Calculated properties

r2SCAN+rVV10 run on Cs6Tl2YTe4F23 (C2/m) finished: magnetic moment = 0.00 μB per formula unit
r2SCANh run on Ta₆OsHfLa₄Rb₄O₂₈ (Cm, No. 8) finished: total magnetic moment = 0.00 μB per formula unit
PBE run on V4AlSe8 (F-43m) finished: total spin moment per formula unit = 5.00 μB
r²SCAN run on ZrCo₂Sc (Fm3̄m, No. 225) finished: total magnetic moment = 1.21 μB per formula unit
r²SCAN run on CoFeTb₂Si₂ (Pmn2₁, No. 31) (remark: 4f moments left out) finished: magnetic moment = 0.00 μB/formula unit
r²SCAN run on GaCa₆SbO₂ (Fm3̄m, No. 225) finished: magnetic moment per formula unit = 0.00 μB
r²SCAN run on cobaltosic oxide (Fd3̄m, No. 227) finished: magnetic moment per formula unit = 0.00 μB
r²SCAN run on Rh2Ti3Se7S (Cm) finished: total magnetic moment per formula unit = 0.00 μB